α-iron disilicide by r²SCAN → cell volume (Z = 1) 36.75 Å³, volume per atom 12.25 Å³
MgWO4 (P21/c) by DFT-LDA → conventional cell volume (24 atoms) 640.6 Å³, volume per atom 26.69 Å³
IMnPZn (No. 156) by GGA-PBE (remark: not the ground state) → conventional cell volume 94.10 Å³, number of formula units Z 1, volume per atom 23.52 Å³
Ba₂Ga₆RhRu (No. 71) by r²SCAN → unit cell volume (20 atoms) 448.8 Å³